| Formula | Symmetry | Case | Functional | Remark | Result |
|---|---|---|---|---|---|
| SrLa | P-3m1 | - | HSE06 | - | lowest Γ-point phonon frequency excluding acoustic modes (imaginary reported as negative) 28.00 1/cm |
| ordered In₀.₅Al₀.₅P₀.₅Sb₀.₅ | R3m | - | MACE-MPA-0 (machine-learned potential) | - | lowest Γ-point phonon frequency excluding acoustic modes (imaginary reported as negative) 31.85 1/cm |
| BaAuIn₃ | I4mm | +2% biaxial strain in the (110) plane, other dimensions held | PET-MAD-S 1.6 (machine-learned potential) | - | lowest Γ-point phonon frequency excluding acoustic modes (imaginary reported as negative) 45.00 1/cm |
| BaMg₂Sb₂ | C2/c | - | PBEsol | - | lowest Γ-point phonon frequency excluding acoustic modes (imaginary reported as negative) 51.79 1/cm |
| K₃In₂Br₅ | I4/mmm | - | r2SCAN | - | lowest Γ-point phonon frequency excluding acoustic modes (imaginary reported as negative) 11.79 1/cm; ⟨ε_∞⟩ 3.724; directionally averaged long-wavelength refractive index 1.930 |
| Sc₂AlP | Cmcm | - | r2SCAN | - | lowest Γ-point phonon frequency excluding acoustic modes (imaginary reported as negative) 85.08 1/cm |
| ZrHfCrC | P6̄m2 | - | SevenNet-l3i5 (machine-learned potential) | - | lowest Γ-point phonon frequency excluding acoustic modes (imaginary reported as negative) 39.79 1/cm |
| Ca2CuO3 | Immm | -3% uniaxial strain along [100] | optB88-vdW | - | lowest Γ-point phonon frequency excluding acoustic modes (imaginary reported as negative) 153.7 1/cm |
| SrIn2Se4 | I422 | - | PET-OMat-S (machine-learned potential) | - | lowest Γ-point phonon frequency excluding acoustic modes (imaginary reported as negative) 39.38 1/cm |
| CdMg4S4Se | R3m | - | PET-MAD-S 1.6 (machine-learned potential) | - | lowest Γ-point phonon frequency excluding acoustic modes (imaginary reported as negative) 34.67 1/cm |
| wurtzite MgTe | P6₃mc | -0.75% biaxial strain in the (0001) plane | HSE06 | - | lowest Γ-point phonon frequency excluding acoustic modes (imaginary reported as negative) 40.60 1/cm |
| BaCaOTe | P6₃mc | - | LC-ωPBE | - | lowest Γ-point phonon frequency excluding acoustic modes (imaginary reported as negative) 48.36 1/cm |
| NbRhGe | F4̄3m | - | PBEsol | - | lowest Γ-point phonon frequency excluding acoustic modes (imaginary reported as negative) 203.2 1/cm; refractive index difference n_e − n_o 0.000 |
| Co₃Cu₈ | C2/m | - | SevenNet-l3i5 (machine-learned potential) | - | lowest Γ-point phonon frequency excluding acoustic modes (imaginary reported as negative) 82.34 1/cm |
| KAgAu₂Se₂ | C2/m | - | PET-OMat-S (machine-learned potential) | - | lowest Γ-point phonon frequency excluding acoustic modes (imaginary reported as negative) 30.53 1/cm |
| NbRh | P4/mmm | +2.4% shear strain between [100] and [001] | CHGNet 0.3.0 (machine-learned potential) | - | lowest Γ-point phonon frequency excluding acoustic modes (imaginary reported as negative) 73.49 1/cm |
| AgSn₂ | Fm3̄m | +1.6% biaxial strain in the (111) plane | PBEsol+D3(BJ) | - | lowest Γ-point phonon frequency excluding acoustic modes (imaginary reported as negative) 105.7 1/cm |
| Pb₅SnS₄Se₂ | P3̄m1 | +2.4% biaxial strain in the (11-20) plane | r2SCAN | - | lowest Γ-point phonon frequency excluding acoustic modes (imaginary reported as negative) -79.87 1/cm |
| MgAs2 | I4122 | +3.6% shear strain between [110] and [001] | r2SCAN | - | lowest Γ-point phonon frequency excluding acoustic modes (imaginary reported as negative) 84.47 1/cm; isotropic average of the lattice thermal conductivity tensor at 300 K 6.761 W/(m K); lattice thermal conductivity κ_⊥ (normal to c) at 300 K 5.806 W/(m K); lattice thermal conductivity κ_L along c at 300 K 8.673 W/(m K); directionally averaged lattice thermal conductivity at 300 K without isotope scattering 6.822 W/(m K) |
| In₂SnI₄ | C2/m | at 0.5 GPa | PBEsol | - | lowest Γ-point phonon frequency excluding acoustic modes (imaginary reported as negative) 30.76 1/cm |
| IO2F | Cc | +1% biaxial strain in the (010) plane | PBEsol+D3(BJ) | doubtful: this method may have relaxed the cell to another structure than the given one | lowest Γ-point phonon frequency excluding acoustic modes (imaginary reported as negative) 85.79 1/cm |
| AuAsS₂ | Pm | - | r²SCAN+D3(BJ) | - | lowest Γ-point phonon frequency excluding acoustic modes (imaginary reported as negative) 77.62 1/cm |
| Y2CrN | R-3m | - | HSE06 | - | lowest Γ-point phonon frequency excluding acoustic modes (imaginary reported as negative) 68.72 1/cm |
| Cs2La2ZnCdS6 | Amm2 | - | PET-OMat-S+D3(BJ) (machine-learned potential) | - | lowest Γ-point phonon frequency excluding acoustic modes (imaginary reported as negative) 34.61 1/cm |